First-principles data

iron silicide Fe5Si [P-3m1]; r²SCAN with spin–orbit coupling; MCA constant 1.05 MJ/m³; MAE 0.090 meV per magnetic atom; anisotropy field 1.3 T; magnetic hardness parameter 0.55; upper limit of the energy product 871 kJ/m³; spin magnetization μ₀M 2.09 T
ScMnCu4Al2 intermetallic [P4/mmm]; r²SCAN with spin–orbit coupling; MCA constant -0.10 MJ/m³; MAE -0.072 meV per magnetic atom; spin magnetization μ₀M 0.39 T
molysite (FeCl3); r²SCAN with spin–orbit coupling; MCA constant -0.17 MJ/m³; MAE -0.098 meV per magnetic atom
VFePdPt intermetallic [I-4m2]; r²SCAN with spin–orbit coupling; MCA constant -6.38 MJ/m³; MAE -1.1 meV per magnetic atom; spin magnetization μ₀M 0.25 T
ScMn3Ni8 [P3m1]; r²SCAN with spin–orbit coupling; MCA constant 0.49 MJ/m³; MAE 0.041 meV per magnetic atom; anisotropy field 0.97 T; magnetic hardness parameter 0.62; upper limit of the energy product 316 kJ/m³; spin magnetization μ₀M 1.26 T
KCrGeSe3 [P21/m]; r²SCAN with spin–orbit coupling; MCA constant 0.025 MJ/m³; MAE 0.023 meV per magnetic atom; spin magnetization μ₀M 0.23 T
VPd6Zn intermetallic [P4/mmm]; r²SCAN with spin–orbit coupling; MCA constant -0.15 MJ/m³; MAE -0.11 meV per magnetic atom
copper manganese rhodium selenide CuMnRhSe4 [Imma]; r²SCAN with spin–orbit coupling; MCA constant 0.14 MJ/m³; MAE 0.12 meV per magnetic atom; anisotropy field 1.3 T; magnetic hardness parameter 1.61; upper limit of the energy product 13 kJ/m³; spin magnetization μ₀M 0.26 T